| Crystal | Space group | Method | Remark | Result |
|---|---|---|---|---|
| K3Sm(PO4)2 | P2_1/m, #11 | r²SCAN0 | 4f levels left out | computed band gap 8.05 eV |
| NbNi5Ga4 | P63/mmc | a learned potential, quasi-harmonic to first order, on a structure that the potential relaxed and DFT didn't | - | coefficient of linear thermal expansion parallel to c at 300 K (machine learning force field) 14.0 10⁻⁶/K |